Simulation summary

TlInP2 [I-42d], (110) facet / the study of adsorption in HSE06 (starting from r2SCAN+rVV10's structures) / HSE06 ΔE_ads(O) 0.80 eV / HSE06 ΔE_ads(S) -0.12 eV / E_ads(O) − E_ads(S) (HSE06) 0.92 eV
YPbSnGe [Cmcm], (010) surface / the study of adsorption in HSE06 (starting from r2SCAN's structures) / HSE06 ΔE_ads(O) 1.47 eV / E_ads of N2 (HSE06) 0.00 eV / HSE06 adsorption energy difference E_ads(O) − E_ads(N2) 1.47 eV
Ta2V3C4 [C2/m], (31-2) facet / the study of adsorption in HSE06 (starting from r2SCAN's structures) / HSE06 ΔE_ads(O) -1.353 eV